First-principles data

Formula	Symmetry	System	Method	Remark	Result
Ba2MgB6O12	R-3	interstitial O	DFT-HSE06	further charges may be stable	(+2/0) CTL above the VBM 0.20 eV; (+2/0) CTL below the CBM 6.99 eV; (0/-2) CTL above the VBM 2.80 eV; (0/-2) CTL below the CBM 4.39 eV
intermetallic BaSr₄Ir	C2/m	-	DFT-r2SCAN	-	volume 48 A^3/atom